Fr3CsPt2H4 (Amm2) / DFT-r2SCAN / volume of the conventional unit cell (20 atoms) 548.8 Å³
lithium strontium iron nitride (LiSr2Fe2N3) (C2/c) / DFT-r2SCAN / volume of the conventional unit cell 489.0 Å³ / number of formula units Z 4
hafnium vanadium carbide (Hf2V2C3) (I4/mmm) / r2SCAN+SOC / volume of the conventional unit cell 169.4 Å³ / number of formula units Z 2
PbSi3C4 (P3m1) / PET-OMat-S (machine-learned potential) / volume of the conventional unit cell 98.66 Å³ / number of formula units Z 1
Ta2NbCN2 (Cm) / PET-MAD-S 1.6 (machine-learned potential) / volume of the conventional unit cell (12 atoms) 132.5 Å³ / volume per atom 11.04 Å³
MgAg3ZnGa intermetallic (P2_1/m) / DFT-PBEsol / volume of the conventional unit cell (12 atoms) 199.3 Å³ / volume per atom 16.61 Å³
neodymium titanium tin oxide (Nd4Ti3SnO14) (R-3m) / DFT-r2SCAN / volume of the conventional unit cell (hexagonal axes, 66 atoms) 843.5 Å³ / volume per atom 12.78 Å³
cadmium gold iodide (CdAu2I4) (I-4) / r2SCAN+rVV10 / volume of the conventional unit cell (14 atoms) 492.9 Å³
BaSr2Mg2 (Cmcm) / DFT-r2SCAN / volume of the conventional unit cell (Z = 4) 857.2 Å³
TbYZr2Ru4Cu4 (P3m1) / DFT-PBEsol / volume of the conventional unit cell 192.9 Å³ / number of formula units Z 1 / volume per atom 16.07 Å³
RbY3Zn4Te2 (R3m) / DFT-r2SCAN / volume of the conventional unit cell (hexagonal axes) 810.0 Å³ / number of atoms in the cell 30
ytterbium manganese antimonide (YbMn2Sb2) (P-3m1) / DFT-PBEsol / volume of the conventional unit cell 118.7 Å³ / number of formula units Z 1